Simulation summary

According to r²SCAN, NiSi2 [Fm-3m] has a conventional cell volume of 156.1 Å³ and a number of atoms in the cell of 12.
At the SCAN+rVV10 level, Au4AgSc5 [P4/mmm] shows a unit cell volume of 189.3 Å³ and a number of formula units Z of 1.
According to r²SCAN, RaZr(PO4)2 [C2/m] has a unit-cell volume (Z = 2) of 374.6 Å³ and a volume per atom of 15.61 Å³.
According to GGA-PBEsol, Ga2AlPO7 [Cm] has a conventional cell volume of 237.5 Å³ and a number of formula units Z of 2.
According to r2SCAN+rVV10, Cs6TeI2Br2 [C2/m] has a cell volume of 1289 Å³ and a number of atoms in the cell of 22.
At the GGA-PBEsol level, Sn2HgS3 [I4/mmm] shows a unit cell volume of 268.8 Å³ and a number of atoms in the cell of 12.
According to r²SCAN, SrS3O9 [P21] has a conventional cell volume (26 atoms) of 382.2 Å³.
At the MS1 level, ScPO4 [Cmcm] shows a unit cell volume (Z = 4) of 288.6 Å³.
According to PBEsol+D3(BJ), BiSeO [I4/mmm] has a volume of the unit cell (Z = 4) of 235.3 Å³.
According to r²SCAN, Ni3MnP2 [Pn-3m] has a unit cell volume of 146.3 Å³, a number of atoms in the cell of 12 and a volume per atom of 12.19 Å³.
At the PET-OMat-S (machine-learned potential) level, 27R-SiC [R3m] shows a volume of the unit cell (hexagonal axes) of 566.5 Å³ and a number of formula units Z of 27.
At the GGA-PBEsol level, pyrite-type SiO2 [Pa-3] shows a conventional cell volume (Z = 4) of 88.41 Å³ and a volume per atom of 7.367 Å³.
At the GAM level, Ni3SrB [Imma] shows a volume of the conventional unit cell (20 atoms) of 306.1 Å³ and a volume per atom of 15.30 Å³.
At the GAM level, CdZnHfMg [Pmmm] shows a cell volume of 79.99 Å³ and a number of formula units Z of 1.
According to revPBE, FePS3 [C2/m] has a unit-cell volume (20 atoms) of 559.4 Å³ and a volume per atom of 27.97 Å³.
According to AM05, Sn4As [I4/mmm] has a conventional cell volume (Z = 2) of 251.4 Å³.